DFT results

AM05 run on CrB-type HfPt finished: unit cell volume (Z = 4) = 145.4 Å³
r²SCAN+D3(BJ) run on In5GaAs2Sb4 (space group Cm) finished: unit cell volume (24 atoms) = 751.4 Å³
r2SCAN meta-GGA run on tetragonal Fe2Ge2La (space group No. 139) finished: unit cell volume (10 atoms) = 183.2 Å³
r²SCAN+rVV10 run on rhombohedral Ge2NbO6Ru (space group No. 146) finished: unit cell volume (hexagonal axes, Z = 3) = 413.5 Å³, volume per atom = 13.78 Å³
GGA-PBEsol run on tetragonal CuGaSe4Si (space group No. 82) finished: unit cell volume (14 atoms) = 315.9 Å³
r2SCAN meta-GGA run on tetragonal AgAlHg2Te4 (space group No. 121) finished: unit cell volume = 528.6 Å³, number of formula units Z = 2
HSE06+D3 run on tetragonal CTe2 (space group No. 136) finished: unit cell volume (6 atoms) = 242.4 Å³, volume per atom = 40.40 Å³
BEEF-vdW run on argyrodite-type Ag7AsS6 finished: unit cell volume = 1247 Å³, number of atoms in the cell = 56
MACE-MPA-0 (machine-learned potential) run on V3Pd2 (space group I4/mmm) finished: unit cell volume (Z = 2) = 141.8 Å³, volume per atom = 14.18 Å³
DFT-LDA run on monoclinic GePdPtSi (space group No. 8) finished: unit cell volume = 482.2 Å³, number of atoms in the cell = 32, volume per atom = 15.07 Å³
HSE06 hybrid DFT run on orthorhombic AlAsBe2Se2 (space group No. 36) finished: unit cell volume (24 atoms) = 454.8 Å³
DFT-LDA run on cubic Hf3O8Zr (space group No. 215) finished: unit cell volume = 126.4 Å³, number of formula units Z = 1, volume per atom = 10.53 Å³
r2SCAN meta-GGA run on L10 CoNi (space group No. 123) finished: unit cell volume = 21.26 Å³, number of formula units Z = 1
PET-OMAD-S (machine-learned potential) run on tetragonal PtSr2Zn (space group No. 123) finished: unit cell volume (Z = 1) = 102.5 Å³
r2SCAN meta-GGA run on monoclinic Ga2Mg8Sn (space group No. 12) finished: unit cell volume (Z = 2) = 468.4 Å³
TM run on rutile (O2Ti) finished: unit cell volume (Z = 2) = 63.29 Å³